First-principles data

[r²SCAN+rVV10] Sn3IrS8 in R-3m, #166, tin-119 Mössbauer spectra: Sn IS vs. CaSnO3 or SnO2 = 1.34 mm/s, quadrupole splitting (QS) at the Sn site = 0.51 mm/s, EFG V_zz (Sn) = -5.93 ×10²¹ V/m², asymmetry parameter η of the Sn EFG tensor = 0.48
[r²SCAN] AgGa3Sn in P21/m, #11, tin-119 Mössbauer spectra: Sn IS vs. CaSnO3 or SnO2 = 2.47 mm/s, quadrupole splitting (QS) at the Sn site = 0.19 mm/s, EFG V_zz (Sn) = -2.31 ×10²¹ V/m², asymmetry parameter η of the Sn EFG tensor = 0.21
[r²SCAN] LaCu2GaSn in P4/nmm, 119Sn Mössbauer spectrum: Sn IS vs. CaSnO3 or SnO2 = 1.76 mm/s, quadrupole splitting (QS) at the Sn site = -0.42 mm/s, EFG V_zz (Sn) = 5.02 ×10²¹ V/m², asymmetry parameter η of the Sn EFG tensor = 0.00
[r²SCAN] CaZnSnF6 in P312, #149, tin-119 Mössbauer spectra: Sn IS vs. CaSnO3 or SnO2 = 4.58 mm/s, quadrupole splitting (QS) at the Sn site = 0.01 mm/s, EFG V_zz (Sn) = -0.167 ×10²¹ V/m², asymmetry parameter η of the Sn EFG tensor = 0.00